DFT results

C$_4$Cl$_3$CoO$_4$Pb (R3, #146), lattice parameters set to C$_4$Cl$_3$CoO$_4$Sn values by HSE06+BSE -> photon energy of the first optically allowed exciton resonance 2.454 eV